First-principles data

Bi2S6O21 in P-1, interstitial Li by r2SCAN+rVV10 with HSE06 band edges → zero-phonon line for hole capture in charge state 0 4.80 eV, structural relaxation energy after a defect of charge 0 captures a hole 3.43 eV, peak photon energy emitted if hole capture by the 0 charge state is radiative 1.38 eV, photoluminescence linewidth at room temperature for recombination of a valence-band hole with the defect in charge state 0 1.09 eV